Calculated properties

| Compound | Space group | Case | Theory | Volume per atom [A^3/atom] |
|---|---|---|---|---|
| Mn2Mo2Cr3Ru | Pmmm, no. 47 | under an applied pressure of 9 GPa | PBEsol | 12 |